First-principles data

Formula & Space group & Case & Theory & Remark & Result \\
\hline
triclinic ZnAl$_2$SeS$_3$ & #1 & - & DFT (r2SCAN) & signs depend on the cell's orientation & piezoelectric coefficient e21 0.01 C/m2; piezoelectric coefficient e22 0.00 C/m2; piezoelectric coefficient e23 0.01 C/m2; piezoelectric coefficient e24 -0.01 C/m2; piezoelectric coefficient e25 -0.13 C/m2; piezoelectric coefficient e26 0.00 C/m2 \\
orthorhombic Cs$_3$Pb$_2$I$_3$Cl$_4$ & #71 & - & r2SCAN+rVV10 & - & convex hull distance ΔE$_{hull}$ 67 meV/atom; E$_{coh}$ per atom 3.10 eV/atom; ρ$_{calc}$ 4.23 g/cm³; E$_{form}$ (SOC) -1.542 eV/atom \\
BaLa2MgO5 & Immm & electrons & HSE06 + SOC & - & thermoelectric power (TEP) at 600 K with doping of 1e+18 per cubic centimetre -595 μV K⁻¹; thermoelectric power (TEP) at 600 K with doping of 1e+19 per cubic centimetre -398 μV K⁻¹; thermoelectric power (TEP) at 600 K with doping of 1e+20 per cubic centimetre -212 μV K⁻¹; thermoelectric power (TEP) at 600 K with doping of 1e+21 per cubic centimetre -76 μV K⁻¹ \\
PtGaS & P21 & (001) surface, 8.4 Å film & DFT-PBEsol & - & E$_{surf}$ 0.75 J m⁻² \\